| Crystal | Space group | Functional | Formation energy [eV/atom] |
|---|---|---|---|
| O4 Ru2 Si1 | Fd$\bar{3}$m, cubic | r²SCANh | -1.4 |